Calculated properties

trigonal ordered MoS1.25Se0.5Te0.25 (P3m1)
functional: rev-vdW-DF2
cell volume: 232.0 Å³
number of atoms in the cell: 12

tetragonal K2AgOBr (P4/mmm)
functional: MACE-MPA-0 (machine-learned potential)
cell volume (Z = 1): 133.1 Å³